DFT results

| compound | method | valence band offset ΔE$_{v}$ (positive if lower in the substrate) [eV] | conduction band offset ΔE$_{c}$ (positive if lower in the substrate) [eV] |
|---|---|---|---|
| SiO$_{2}$ (100) (P4$_{1}$2$_{1}$2)/tetragonal CdSnP$_{2}$ (110) interface | r2SCAN+rVV10 with HSE06 band edges | -2.93 | 3.42 |